First-principles data

We ran r2SCAN meta-GGA on ZrCuNaSeS2 (Cmcm) and found that its mh* along a is 0.23 m_0 and its mh* (∥ c) is 0.73 m_0.
When the potassium tin selenide K4SnSe4 (Pnma) is calculated with r2SCAN + SOC, the spin-orbit-induced spin splitting in the valence band is 0.00 meV, the k-linear spin-splitting coefficient of the valence band is 0.00 eV Å, the spin-orbit-induced spin splitting in the conduction band is 0.00 meV and the spin-splitting strength α in the conduction band is 0.00 eV Å.
We ran r2SCAN meta-GGA on Y8Rh7 (Pm-3m) (spin-orbit: if heavy) and found that its electrical resistivity due to phonon scattering at room temperature in the direction of highest conductivity (r²SCAN plus any spin-orbit coupling correction) is 18.61 μΩ-cm, its ratio of worst-direction to best-direction resistivity in r2SCAN, after any SOC correction is 1.00, its ρph(77 K) from Ziman's resistivity formula is 3.59 μΩ-cm, its (1/ρ)(dρ/dT) of the phonon-limited resistivity at room temperature in r2SCAN with any SOC correction is 0.349 % per K, its Drude momentum relaxation time of electrons at room temperature in r2SCAN, with any spin-orbit coupling correction included is 21.7 fs and its plasma frequency ωp (r²SCAN, with any spin-orbit correction) is 3.48 eV.
When conduction electrons in CdHg2TeSe2 (Cmc2_1) is calculated with r2SCAN + SOC (remark: The undoped crystal's own electrons and holes change the coefficient by 10 μV/K or more up to 10¹⁸ per cm³ at 300 K, up to 10¹⁸ at 600 K and up to 10¹⁹ at 900 K, and the second set's often at heavier doping and lower temperature too. Those values hang on the gap, and on giving electrons and holes the same relaxation time. r2SCAN usually makes a gap too narrow. HSE06 gives these bands a gap of 0.29 eV), the Seebeck coefficient S at T = 600 K and doping concentration 1e+18 cm⁻³ is -88 uV/K and the Seebeck coefficient S at T = 600 K and doping concentration 1e+19 cm⁻³ is -78 uV/K.